Si3BP5 (space group Cm) by r2SCAN+rVV10 => net magnetic moment 0.00 μB per formula unit